## Ir<sub>2</sub>CoGa (P4/mmm)
r2SCAN results
magnetisation μ<sub>0M</sub>: 0.66 T
spin polarization ratio at the Fermi level: -61 %

## Sn<sub>3</sub>Si<sub>3</sub>C<sub>4</sub>Ge<sub>2</sub> (Pmm2)
r2SCAN results
formation energy: 0.29 eV per atom

## AgZn<sub>2</sub>AlS<sub>4</sub> (I-42m), Si-for-Al substitution, in the growth that favours it most
r²SCAN with HSE06 band edges results
formation energy in the +1 charge state with the Fermi level at the valence band maximum: -1.13 eV
formation energy in the -1 charge state with the Fermi level at the valence band maximum: 4.86 eV

## ScZr<sub>2</sub>Rh (I4/mmm)
r2SCAN results
ω<sub>p</sub>: 3.78 eV
r.m.s. Fermi speed: 3.02 ×10⁵ m/s
resistivity–mean free path product (ρλ): 11.3 ×10⁻¹⁶ Ω m²
smallest principal plasma frequency: 2.79 eV
largest principal plasma frequency: 4.19 eV
resistivity × MFP along the best axis: 9.32 ×10⁻¹⁶ Ω m²

## Li<sub>2</sub>ThAs<sub>2</sub> (P-3m1)
r2SCAN results
conduction-band effective mass: 0.72 m_e

## ZnSeO3 (Pnma)
r2SCAN results
square root of the per-axis mean-square displacement (MSD) of Zn at 0 K: 0.046 angstrom
square root of the per-axis mean-square displacement (MSD) of Se at 0 K: 0.036 angstrom
square root of the per-axis mean-square displacement (MSD) of O at 0 K: 0.057 angstrom

## Sr<sub>3</sub>Bi<sub>2</sub>Te<sub>2</sub>S<sub>4</sub> (R-3m), at 600 K
r²SCAN+rVV10 results
lattice thermal conductivity κ<sub>L</sub> in the a direction: 1.5 W m⁻¹ K⁻¹
lattice thermal conductivity along the b axis: 1.5 W m⁻¹ K⁻¹

## V<sub>2</sub>CrMn (F-43m)
r2SCAN results
ω<sub>p</sub>: 4.93 eV
r.m.s. Fermi speed: 4.19 ×10⁵ m/s
resistivity–mean free path product (ρλ): 9.21 ×10⁻¹⁶ Ω m²
spin polarization of the current: -14 %